Simulation summary

MoPt2Co (P4/mmm) was studied in OFR2, where its net moment per formula unit equals 2.31 μB. Within r²SCAN, monoclinic Ni₂Pd₂CoMn (P2/m, No. 10) (remark: another spin order may be lower) is found to have a net moment per formula unit of 7.80 μB. Within r²SCAN, orthorhombic NpBaCs₂O₅ (Immm, No. 71) is found to have a net moment per formula unit of 0.00 μB. rhombohedral TiHfC₂ (R3̄m, No. 166) was studied in GGA-PBEsol, where its net moment per formula unit equals 0.00 μB. Within r2SCAN+rVV10, Mn2GeI6 (P-31m) (remark: not the ground state) is found to have a net moment per formula unit of 10.00 μB. Within r²SCAN, tetragonal Al₃AuCe (I4mm, No. 107) is found to have a net moment per formula unit of 0.00 μB. orthorhombic CuCoBa₂N₂ (Pmmm, No. 47) was studied in r²SCAN, where its net moment per formula unit equals 0.02 μB. Within r²SCAN, monoclinic Au₂PdNi₃ (C2/m, No. 12) is found to have a net moment per formula unit of 2.51 μB. U2Ir2In (P4/mbm) was studied in GGA-PBEsol (remark: other calculations of this phase find no net moment), where its net moment per formula unit equals 0.91 μB. Within LDA, Hf5FeZn4 (P4/mmm) is found to have a net moment per formula unit of 0.41 μB. Within r²SCAN, rhombohedral ZnCu₃Li₂ (R3̄m, No. 166) is found to have a net moment per formula unit of 0.00 μB. Cs3Ni2O4 (Cmcm) was studied in r2SCAN+rVV10 (remark: the magnetic order is undecided), where its net moment per formula unit equals 1.00 μB. hexagonal MoWTe₄ (P6̄m2, No. 187) was studied in r2SCAN+rVV10, where its net moment per formula unit equals 0.00 μB. W2MoTc (Fm-3m) was studied in GGA-PBEsol, where its net moment per formula unit equals 0.00 μB. orthorhombic SnGa₂O₄ (Ama2, No. 40) was studied in r²SCAN, where its net moment per formula unit equals 0.00 μB. trigonal Mn₂PCl (P3m1, No. 156) was studied in LDA, where its net moment per formula unit equals 0.34 μB.